Q: What does MACE-MPA-0 (machine-learned potential) give for BaIr2B2 [Fddd, orthorhombic]?
A: The unit cell volume is 659.7 Å³ and the number of atoms in the cell is 40.

Q: What does r2SCAN meta-GGA give for Zr6CoHgSe [P-6, hexagonal]?
A: The unit cell volume is 182.0 Å³ and the number of formula units Z is 1.

Task: estimate the r2SCAN+rVV10 result for CsMg4Sb2As [P4/mmm].
Answer: unit cell volume 237.8 Å³ and number of formula units Z 1

Task: estimate the r2SCAN+rVV10 result for sulvanite Cu3NbS4 [P-43m, cubic].
Answer: unit cell volume (Z = 1) 161.0 Å³

Q: What does SevenNet-l3i5 (machine-learned potential) give for Nb2CoIrPt8 [P-4m2]?
A: The unit cell volume is 204.9 Å³ and the number of formula units Z is 1.

Task: estimate the r2SCAN+rVV10 result for CuGaGeP3 [P2].
Answer: unit cell volume 1359 Å³ and number of formula units Z 12

Q: What does EDIP (force field) give for Si [C2/m, monoclinic]?
A: The unit cell volume (16 atoms) is 341.2 Å³.

Task: estimate the PET-OMat-S (machine-learned potential) result for GdRu2GeC [Cmcm, orthorhombic].
Answer: unit cell volume 319.5 Å³ and number of formula units Z 4

Task: estimate the r2SCAN meta-GGA result for CaTe2O5 [P21/c, monoclinic].
Answer: unit cell volume 546.9 Å³, number of atoms in the cell 32 and volume per atom 17.09 Å³

Q: What does DFT (PBEsol) give for PdAu4Sn [C2/m, monoclinic]?
A: The unit cell volume is 208.3 Å³ and the number of atoms in the cell is 12.

Task: estimate the r2SCAN meta-GGA result for Ra2AcBiO6 [I4/m, tetragonal].
Answer: unit cell volume (Z = 2) 365.0 Å³

Task: estimate the DFT (PBEsol) result for HfAu2 [I4/mmm, tetragonal].
Answer: unit cell volume (Z = 2) 107.2 Å³

Task: estimate the r2SCAN meta-GGA result for CoNi5Al2 [I4/mmm].
Answer: unit cell volume 177.0 Å³, number of atoms in the cell 16 and volume per atom 11.06 Å³

Q: What does r2SCAN meta-GGA give for LiMg2Ni2Sb2 [R3m, rhombohedral]?
A: The unit cell volume (hexagonal axes, 21 atoms) is 348.2 Å³.

Q: What does HSE06 hybrid DFT give for SrLaNi2Sb2 [P-3m1, trigonal]?
A: The unit cell volume is 146.7 Å³ and the number of atoms in the cell is 6.

Task: estimate the r2SCAN meta-GGA result for cerussite (PbCO3).
Answer: unit cell volume (Z = 4) 269.6 Å³ and volume per atom 13.48 Å³

Task: estimate the r2SCAN meta-GGA result for Li2NiAl [F-43m].
Answer: unit cell volume (16 atoms) 203.4 Å³ and volume per atom 12.71 Å³

Task: estimate the HSE03 result for FePb4 [P4/mcc, tetragonal] (remark: doubtful).
Answer: unit cell volume 275.6 Å³ and number of formula units Z 2

Q: What does DFT (PBEsol) give for BaCd2C3N6 [C2/m]?
A: The unit cell volume is 355.9 Å³ and the number of formula units Z is 2.

Q: What does r2SCAN meta-GGA give for La2MgPd4Ge3 [P-4m2]?
A: The unit cell volume (10 atoms) is 197.4 Å³.

Q: What does PBE+D3(BJ) give for Te-I?
A: The unit cell volume is 96.18 Å³ and the number of atoms in the cell is 3.

Task: estimate the SevenNet-l3i5+D3(BJ) (machine-learned potential) result for Li2TaNbO6 [C2].
Answer: unit cell volume 238.0 Å³, number of formula units Z 2 and volume per atom 11.90 Å³

Q: What does PBE+D3(BJ) give for Ca3NCl3 [Pm-3m, cubic]?
A: The unit cell volume is 152.3 Å³ and the number of atoms in the cell is 7.

Task: estimate the DFT (PBE) result for NbAs [I41md, tetragonal].
Answer: unit cell volume 143.5 Å³ and number of atoms in the cell 8

Task: estimate the r2SCAN meta-GGA result for BaCaNb2O6 [P4/mmm, tetragonal].
Answer: unit cell volume (10 atoms) 132.6 Å³

Task: estimate the MACE-MPA-0 (machine-learned potential) result for Ni3Ag6In2 [C2/m].
Answer: unit cell volume 362.7 Å³ and number of atoms in the cell 22

Q: What does r2SCAN meta-GGA give for Hf2ZrGa3Al6 [Fmmm, orthorhombic]?
A: The unit cell volume (48 atoms) is 823.4 Å³.

Task: estimate the r2SCAN+U result for KNa2BaFeTi3Si4O18 [P1, triclinic].
Answer: unit cell volume 379.8 Å³, number of formula units Z 1 and volume per atom 12.66 Å³

Q: What does r2SCAN+U+rVV10 give for Pb3MnO4 [P63/m]?
A: The unit cell volume is 326.1 Å³ and the number of formula units Z is 2.

Task: estimate the r2SCAN meta-GGA result for Sc4C2AsS [P-6m2, hexagonal].
Answer: unit cell volume 126.6 Å³ and number of atoms in the cell 8

Task: estimate the r2SCAN meta-GGA result for AmBr3 [P63/m, hexagonal].
Answer: unit cell volume (Z = 2) 240.6 Å³ and volume per atom 30.07 Å³

Q: What does MS2 give for cubic Laves phase NbCo2?
A: The unit cell volume is 308.6 Å³ and the number of atoms in the cell is 24.